Computed values

## Li₂InGa (P6₃/mmc, no. 194)
r²SCAN results
volume of the conventional unit cell: 154.2 Å³
number of formula units Z: 2

## scandium digermanide (Cmcm, no. 63)
MACE-MPA-0 (machine-learned potential) results
unit cell volume (12 atoms): 224.5 Å³
volume per atom: 18.71 Å³

## LuV₂Ga₄ (I4/mmm, no. 139)
r²SCAN results
cell volume (14 atoms): 225.5 Å³

## hexagonal niobium diboride
GGA-PBEsol results
unit-cell volume: 27.28 Å³
number of atoms in the cell: 3
volume per atom: 9.092 Å³

## Rb₂TeS₄ (C2, no. 5)
r²SCAN+rVV10 results
volume of the conventional unit cell: 465.5 Å³
number of atoms in the cell: 14

## TiV₂Cr (Fm3̄m, no. 225)
LAK results
cell volume (Z = 4): 225.0 Å³
volume per atom: 14.06 Å³

## MnRh₃ (Pm3̄m, no. 221)
revTPSS results
volume of the conventional unit cell: 53.20 Å³
number of atoms in the cell: 4
volume per atom: 13.30 Å³

## Bi₂Ni₆O₁₁ (P1̄, no. 2)
r²SCAN+U results
unit-cell volume (19 atoms): 214.1 Å³

## NiTi₂ (Fm3̄m, no. 225)
AM05 results
unit cell volume (12 atoms): 190.7 Å³

## Sr₂CdWO₆ (Pmmn, no. 59)
GGA-PBEsol results
unit cell volume (20 atoms): 278.4 Å³

## Sr₂Mn₃O₈ (C2/m, no. 12)
r²SCAN+U results
unit-cell volume (Z = 2): 325.5 Å³
volume per atom: 12.52 Å³

## SrZn2Sn2 (P21/m)
GGA-PBEsol results
volume of the unit cell: 236.2 Å³
number of atoms in the cell: 10
volume per atom: 23.62 Å³